Crystal, Symmetry, System, Functional, Remark, Result
m-HfO2, -, Ba_Hf-N_O complex, PBE0, Ba_Hf–N_O(0) has rearranged away from the named sites; the host may rearrange around Ba_Hf–N_O(0), metastable (0/+1) level relative to the valence band maximum 2.37 eV; metastable acceptor ionization energy (-1/0) 2.33 eV
InGaZnO4, P2/m, "Al on Zn's site next to a vacancy of Ga, an ordered alloy", r2SCAN meta-GGA, Al_Zn–v_Ga can rearrange into a lower defect, metastable acceptor ionization energy (-1/0) 0.28 eV